| Compound | Symmetry | Case | Method | Remark | Barrier to splitting adsorbed N2 in RPBE [eV] | Barrier to splitting gaseous N2 in RPBE [eV] | Energy of N2's fragments side by side in RPBE [eV] | Transition-state energy for splitting N2 in RPBE [eV] |
|---|---|---|---|---|---|---|---|---|
| orthorhombic La4RhAu3 | No. 25 | (001) face | RPBE | on the first side of (001), next to Au and La | 1.42 | 1.07 | -0.75 | 1.073 |